DFT results

PBEsol gives Cs2ThCl5I (I4mm, No. 107) a direction-averaged hole mass mh (harmonic mean) of 1.129 mₑ and a maximum phonon frequency at Γ (simulation cell) of 291.6 cm-1. r2SCAN gives Cr5Si3 (I4/mcm) a largest site-resolved magnetic moment of 2.34 Bohr magnetons, a μ0M of 0.00 T, an unsigned degree of spin polarisation at EF of 0.00 % and a lowest energy among non-FM spin configurations, referenced to FM of -91 meV per magnetic atom. r2SCAN predicts that Pd5In (P-62m, No. 189) has a bulk resistivity × MFP, c direction of 15.08 10⁻¹⁶ Ω m². r2SCAN+SOC predicts that a (001)-oriented surface of Rh4InSn6 (I-42m, No. 121) (9.7 Å thick) (remark: doubtful) has an electronic density of states near the Fermi level (within about 0.2 eV) of 0.438 states/eV per atom. r2SCAN+rVV10 predicts that chromium(VI) oxide (CrO3) (Ama2, No. 40) has a highest phonon frequency ω_max of 1106 cm-1, a frequency of the uppermost LO branch as q → 0 of 1106 cm-1, an average phonon frequency ⟨ω⟩ of 433 cm-1, a Debye temperature ΘD based on the mean phonon frequency ⟨ω⟩ of 831 K, a width of the largest phonon bandgap of 103 cm-1 and a ZPVE of 80.6 meV per atom. r2SCAN predicts that CaAu3 (Pmmn, No. 59) has a wavelength of the dip in reflectivity of 700 nm and a R_min at the reflectivity dip of 66 %. HSE06 predicts that V3Mo2 (R-3m, No. 166) (P = 12 GPa) has an electronic density of states near the Fermi level (within about 0.2 eV) of 0.530 states/eV per atom. r2SCAN predicts that W2CrAl (Immm, No. 71) has a highest spin moment in any atom-centred sphere of 1.86 Bohr magnetons.